C12H24CaCl2N6O7 (space group C2), electrons by HSE06 + SOC -> S (300 K, doping 1e+18 cm⁻³) -706 μV/K, S (300 K, doping 1e+19 cm⁻³) -508 μV/K, S (300 K, doping 1e+20 cm⁻³) -314 μV/K, S (300 K, doping 1e+21 cm⁻³) -133 μV/K
Ag2HgSSnTe3 (space group Cm), positive charge carriers (holes) by r2SCAN + SOC (remark: The undoped crystal's own electrons and holes change the coefficient by 10 μV/K or more up to 10¹⁸ per cm³ at 300 K, up to 10¹⁹ at 600 K and up to 10²⁰ at 900 K, and the second set's often at heavier doping and lower temperature too. Those values, of which some even have their sign reversed, hang on the gap, and on giving electrons and holes the same relaxation time. r2SCAN usually makes a gap too narrow. HSE06 gives these bands a gap of 0.43 eV) -> S (300 K, doping 1e+18 cm⁻³) 292 μV/K, S (300 K, doping 1e+19 cm⁻³) 206 μV/K, S (300 K, doping 1e+20 cm⁻³) 108 μV/K, S (300 K, doping 1e+21 cm⁻³) 61 μV/K
rock-salt PSc, positive charge carriers (holes) by r2SCAN + SOC (remark: The undoped crystal's own electrons and holes change the coefficient by 10 μV/K or more up to 10²¹ per cm³ at 300 K, up to 10²¹ at 600 K and up to 10²¹ at 900 K, and the second set's often at heavier doping and lower temperature too. Those values, of which some even have their sign reversed, hang on the overlap, and on giving electrons and holes the same relaxation time. r2SCAN can close a real gap. HSE06 gives these bands no gap) -> S (300 K, doping 1e+18 cm⁻³) -4 μV/K, S (300 K, doping 1e+19 cm⁻³) -4 μV/K, S (300 K, doping 1e+20 cm⁻³) -4 μV/K, S (300 K, doping 1e+21 cm⁻³) 0 μV/K
AlHO4Sr3 (space group I4/mcm), positive charge carriers (holes) by HSE06 + SOC -> S (300 K, doping 1e+18 cm⁻³) 505 μV/K, S (300 K, doping 1e+19 cm⁻³) 311 μV/K, S (300 K, doping 1e+20 cm⁻³) 153 μV/K, S (300 K, doping 1e+21 cm⁻³) 89 μV/K
Cu3SSe3Ta (space group R3m), positive charge carriers (holes) by HSE06 + SOC -> S (300 K, doping 1e+18 cm⁻³) 454 μV/K, S (300 K, doping 1e+19 cm⁻³) 264 μV/K, S (300 K, doping 1e+20 cm⁻³) 136 μV/K, S (300 K, doping 1e+21 cm⁻³) 65 μV/K
AsLi (space group P21/c), conduction electrons by HSE06 + SOC -> S (300 K, doping 1e+18 cm⁻³) -480 μV/K, S (300 K, doping 1e+19 cm⁻³) -285 μV/K, S (300 K, doping 1e+20 cm⁻³) -116 μV/K, S (300 K, doping 1e+21 cm⁻³) -50 μV/K
CCa4N4 (space group Pnma), conduction electrons by r2SCAN + SOC -> S (300 K, doping 1e+18 cm⁻³) -424 μV/K, S (300 K, doping 1e+19 cm⁻³) -232 μV/K, S (300 K, doping 1e+20 cm⁻³) -81 μV/K
B2CaO13S3 (space group P21/m), positive charge carriers (holes) by HSE06 + SOC (remark: The holes are so heavy that they may hop rather than move in bands, which the calculation assumes) -> S (300 K, doping 1e+18 cm⁻³) 745 μV/K, S (300 K, doping 1e+19 cm⁻³) 547 μV/K, S (300 K, doping 1e+20 cm⁻³) 350 μV/K, S (300 K, doping 1e+21 cm⁻³) 156 μV/K
Ca3O7Zr2 (space group Cmcm), positive charge carriers (holes) by HSE06 + SOC -> S (300 K, doping 1e+18 cm⁻³) 586 μV/K, S (300 K, doping 1e+19 cm⁻³) 391 μV/K, S (300 K, doping 1e+20 cm⁻³) 221 μV/K, S (300 K, doping 1e+21 cm⁻³) 126 μV/K
CNb2 (space group P-3m1), positive charge carriers (holes) by r2SCAN + SOC (remark: The undoped crystal's own electrons and holes change the coefficient by 10 μV/K or more up to 10²¹ per cm³ at 300 K, up to 10²¹ at 600 K and up to 10²¹ at 900 K, and the second set's often at heavier doping and lower temperature too. Those values, of which some even have their sign reversed, hang on the overlap, and on giving electrons and holes the same relaxation time. r2SCAN can close a real gap. HSE06 gives these bands no gap) -> S (300 K, doping 1e+18 cm⁻³) -24 μV/K, S (300 K, doping 1e+19 cm⁻³) -24 μV/K, S (300 K, doping 1e+20 cm⁻³) -24 μV/K, S (300 K, doping 1e+21 cm⁻³) -18 μV/K
K2NiF4-type Ca2GeO4, conduction electrons by HSE06 + SOC -> S (300 K, doping 1e+18 cm⁻³) -384 μV/K, S (300 K, doping 1e+19 cm⁻³) -195 μV/K, S (300 K, doping 1e+20 cm⁻³) -60 μV/K
β-AlF3, conduction electrons by r2SCAN + SOC -> S (300 K, doping 1e+18 cm⁻³) -424 μV/K, S (300 K, doping 1e+19 cm⁻³) -232 μV/K, S (300 K, doping 1e+20 cm⁻³) -79 μV/K